DFT results

[DFT-HSE06] LaHfAs [No. 129]: unit cell volume (6 atoms) = 146.5 Å³
[r2SCAN+rVV10] IrPt₂Al₂ [No. 164]: cell volume = 75.14 Å³, number of atoms in the cell = 5, volume per atom = 15.03 Å³